Computed values

At the r2SCAN+D3(BJ)-ATM level, tetragonal LaScNb2O8 (I-4) shows a unit cell volume (Z = 2) of 297.8 Å³. At the DFT (PBEsol) level, hexagonal VAuGa (P-62m) (remark: not the ground state) shows a unit cell volume (Z = 3) of 138.2 Å³. At the r2SCAN meta-GGA level, 413 MAX phase Ti4AlN3 shows a unit cell volume of 180.7 Å³ and a number of atoms in the cell of 16. According to DFT (PBE), rhombohedral NaBrF2 (R-3m) has a unit cell volume (hexagonal axes, Z = 3) of 232.2 Å³.